Calculated properties

trigonal Al2GaInP4 (P3m1, trigonal) / SevenNet-l3i5 (machine-learned potential) / unit cell volume 177.0 Å³ / number of formula units Z 1